Calculated properties

r2SCAN meta-GGA gives Co1 La16 O16 S8 Se3 (Cm, #8) a unit cell volume of 1798 Å³ and a number of atoms in the cell of 88.

SevenNet-l3i5+D3(BJ) (machine-learned potential) predicts that Li<sub>3</sub>AgF<sub>4</sub> (lithium silver fluoride) (R-3m, #166) has a cell volume V (hexagonal axes, Z = 3) of 230.2 Å³ and a volume per atom of 9.592 Å³.

r2SCAN meta-GGA predicts that the Hf-Al compound Hf<sub>2</sub>Al<sub>3</sub> (Fdd2, #43) has a volume of the conventional unit cell of 716.4 Å³ and a number of formula units Z of 8.

r2SCAN meta-GGA gives the La-Ti-Pt-Zn compound LaTiPt<sub>2</sub>Zn (I-4m2, #119) a conventional cell volume of 198.3 Å³ and a number of atoms in the cell of 10.

DFT (PBEsol) gives Al4PN2As (Amm2) a unit-cell volume (Z = 2) of 242.4 Å³.

DFT (PBEsol) predicts that SrNi3O4 (Cmmm) has a volume of the unit cell (Z = 2) of 203.9 Å³.

PET-OMAD-S (machine-learned potential) predicts that Al4 As2 Cd1 P1 Sb1 Se1 (Pm, #6) has a conventional cell volume (20 atoms) of 486.9 Å³.

HSE06 hybrid DFT gives the Nb-Ta-V compound Nb<sub>2</sub>TaV<sub>3</sub> (R-3m, #166) a unit cell volume (hexagonal axes, 18 atoms) of 284.6 Å³ and a volume per atom of 15.81 Å³.

DFT (PBEsol) gives HfZr<sub>4</sub>Se<sub>10</sub> (hafnium zirconium selenide) (I4/m, #87) a unit cell volume of 688.0 Å³ and a number of formula units Z of 2.

BLYP predicts that RhPt2Zn (C2/m) has a volume of the conventional unit cell of 125.3 Å³, a number of formula units Z of 2 and a volume per atom of 15.66 Å³.

DFT (PBEsol) gives Al4 B1 In1 P6 (Cm, #8) a conventional cell volume (24 atoms) of 471.1 Å³.

r2SCAN meta-GGA gives Y<sub>2</sub>Hf<sub>2</sub>N<sub>3</sub> (yttrium hafnium nitride) (C2/m, #12) a unit cell volume (14 atoms) of 212.0 Å³.

HSE06 hybrid DFT predicts that the W-Cr compound WCr<sub>2</sub> (Fd-3m, #227) has a unit-cell volume (Z = 8) of 304.7 Å³.

DFT-LDA predicts that LaYAl2O6 (P4/mmm) has a volume of the unit cell of 101.2 Å³ and a number of atoms in the cell of 10.

DFT (PBEsol) predicts that La1 O1 Se1 (I4/mmm, #139) has a volume of the unit cell of 258.9 Å³ and a number of formula units Z of 4.

r2SCAN+D3(BJ) predicts that C<sub>6</sub>H<sub>6</sub>Ga<sub>2</sub>F<sub>2</sub>O<sub>4</sub> (P-1, #2) has a volume of the conventional unit cell (Z = 1) of 208.0 Å³.

r2SCAN+rVV10 gives InGe2As (Pmm2) a unit-cell volume of 304.2 Å³ and a number of formula units Z of 3.

r2SCAN meta-GGA predicts that Rb<sub>2</sub>SrHfO<sub>4</sub> (rubidium strontium hafnium oxide) (Pc, #7) has a cell volume (16 atoms) of 362.9 Å³.

SevenNet-l3i5 (machine-learned potential) predicts that SnTiSe<sub>4</sub> (tin titanium selenide) (P-42c, #112) has a cell volume V of 384.0 Å³ and a number of atoms in the cell of 12.

DFT (PBEsol) gives Fe2CTe (Pmc21) a unit cell volume of 97.84 Å³ and a number of atoms in the cell of 8.

PET-OMat-S (machine-learned potential) predicts that the Ti-Mo-Ni compound TiMoNi<sub>4</sub> (F-43m, #216) has a cell volume (Z = 4) of 297.1 Å³ and a volume per atom of 12.38 Å³.

DFT (PBEsol) predicts that CaIrSi (calcium iridium silicide) (Pnma, #62) has a volume of the unit cell of 209.6 Å³ and a number of formula units Z of 4.

r2SCAN meta-GGA predicts that the Ru-Rh-Al compound Ru<sub>3</sub>RhAl<sub>8</sub> (Immm, #71) has a unit-cell volume of 330.2 Å³ and a number of formula units Z of 2.

DFT (PBEsol) gives the Pt-Ni compound PtNi<sub>2</sub> (Immm, #71) a unit-cell volume (6 atoms) of 72.47 Å³.